With r2SCAN+rVV10, we obtain for the rhombohedral Bi2Se3(0001)/rhombohedral Ge4As2Te7(0001) interface a work per unit area to separate the interface into two free surfaces of 0.327 J/m² and a minimum atom–atom distance between film and substrate of 3.74 Å. Calculations on SrZn5 (P6/mmm) with DFT-r2SCAN yield an E_f of -0.2 eV/atom. Calculations on Au3Mg3Pd2 (Pmmm) with DFT-r2SCAN yield a perceptual lightness L* of 83, a CIE 1976 a* coordinate of -2, a colour coordinate b* of 8 and a C*_ab of 8. Calculations on Ga2SrY (P4/mmm) with DFT-r2SCAN yield a Ga–Ga nearest-neighbor distance of 3.04 Å, a shortest Y–Ga bond length of 3.07 Å and a shortest Sr–Ga bond length of 3.40 Å. With DFT-r2SCAN, we obtain for MgNiSi2 (Cmcm) an electron occupation of the 3d subshell per nickel atom of 8.9, an occupied Ni 3d band center relative to the Fermi level of -3.47 eV, an electron occupation of the 3p subshell per silicon atom of 3.2 and an occupied Si 3p band center relative to the Fermi level of -4.88 eV. Calculations on C12H9Br2IN2Zn (P-1) with r2SCAN+rVV10 yield a V_zz(Zn) of 3.95 ×10²¹ V/m², an EFG asymmetry (Zn) of 0.95, a Zn quadrupolar coupling magnitude of 11.7 MHz, a highest pure quadrupole resonance frequency of zinc of 3.11 MHz, a V_zz(I) of 109 ×10²¹ V/m² and an EFG asymmetry (I) of 0.10. With DFT-r2SCAN, we obtain for Ti6FeRu (I4/mmm) an ω_p of 2.87 eV, a Fermi velocity v_F (rms) of 2.20 ×10⁵ m/s, a ρ_0 × λ of 14.8 ×10⁻¹⁶ Ω m², a lowest free-carrier plasma energy of 2.64 eV, a largest principal plasma frequency of 2.98 eV and an electrical resistivity times electron mean free path (ρ·λ) for transport along the best axis of 13.4 ×10⁻¹⁶ Ω m². With RPA@PBEsol, we obtain for Fe2InMn (Fm-3m) (remark: doubtful: it includes the strain energy of another functional's geometry) an E_f of 0.2 eV/atom. With DFT-r2SCAN, we obtain for FGaO (P4_12_12) (at 600 K) a median v_g of heat-carrying phonons along the κ_max direction of 3.0 km/s and a median τ_ph (heat carriers, highest-κ direction) of 3.2 ps. Calculations on WMo2Cr (P4/mmm) with DFT-r2SCAN yield an unscreened intraband plasma energy of 5.81 eV, a minimum unscreened plasma energy over polarizations of 5.63 eV, a fraction of incident sunlight absorbed by an opaque specimen of 35 %, a VLT (10 nm film) of 13 %, a width of the hyperbolic region of 0.00 eV and an average imaginary part of the interband relative permittivity (800–2500 nm) of 57. Calculations on O vacancy in RbTmO2 (R-3m) with r2SCAN with HSE06 band edges (remark: further charges may be stable) yield a luminescence band width at 300 K for capture of a hole by the defect with charge +1 of 0.50 eV. With r2SCAN shifted to the HSE06 gap, we obtain for HfMn2Se4 (P4_122) a calculated absorption onset relative to the band gap of 0.84 eV, a lowest photon energy with direct absorption coefficient α_dir ≥ 10 μm⁻¹ of 2.60 eV, an α_direct at λ = 589 nm of 2.1 per μm and a η_max of an ideal 0.5 μm thick solar cell (direct transitions only) of 17.1 %. Calculations on Im-3m Nb(100) on I4/mmm Ca4As2O(001) with r2SCAN+rVV10 with HSE06 band edges (remark: this method failed a lab check: a barrier's change between two metals on one substrate) yield an n-type SBH of -0.0852 eV and a p-type SBH of 1.94 eV. With HSE06+D3(BJ), we obtain for C18H12AuS12 (P-1) a calculated bandgap energy of 0.0 eV. With r2SCAN+rVV10, we obtain for C2MnN2S2 (C2/m) a calculated density of 2.33 g/cm³, a formation energy with respect to competing phases of 268 meV atom⁻¹ and a cohesion energy of 5.03 eV/atom. Calculations on BaCu2CoSe4 (Ama2) with DFT-r2SCAN yield an average vibrational frequency of the barium atoms of 78 cm⁻¹, an average vibrational frequency of the copper atoms of 137 cm⁻¹, an average vibrational frequency of the cobalt atoms of 193 cm⁻¹ and an average vibrational frequency of the selenium atoms of 136 cm⁻¹. Calculations on AcF8Li2U (I-4) with r2SCAN+U yield a net magnetization of 0.2 μ_B/atom. With HSE06+SOC, we obtain for electrons in Ta9VO25 (I-4) a S at carrier concentration 1e+18 cm⁻³ and T = 300 K of -602 uV/K, a S at carrier concentration 1e+19 cm⁻³ and T = 300 K of -404 uV/K, a S at carrier concentration 1e+20 cm⁻³ and T = 300 K of -203 uV/K and a S at carrier concentration 1e+21 cm⁻³ and T = 300 K of -33 uV/K. Calculations on MgRh3Sr3 (Cmcm) with DFT-r2SCAN yield a perceptual lightness L* of 76, a CIE 1976 a* coordinate of -1, a colour coordinate b* of 4 and a C*_ab of 4. Calculations on Pnma Co2Si(001) on Pbcn BiVO4(010) with r2SCAN+rVV10 (remark: this method failed a lab check: work of separation) yield a work per unit area to separate the interface into two free surfaces of 1.37 J/m². With DFT-r2SCAN, we obtain for Fe7Al12 (P-1) a shear modulus of elasticity of 73 GPa. With DFT-r2SCAN, we obtain for the (031) face of Sc3Si5 (Fdd2) (top layer half a layer of Si, then 2 Si) an average surface energy of 1.13 J/m² and a half the trace of the mean surface stress tensor (tensile positive) of 1.0 N/m. With WC, we obtain for LiNiScSn (F-43m) a calculated bandgap energy of 0.5 eV. With mBEEF, we obtain for SnTi2Zn (I4/mmm) a density of states within about 0.2 eV of the Fermi energy of 0.673 states/eV per atom and a mean Fermi velocity ⟨v_F⟩ of 3.805 10⁵ m/s.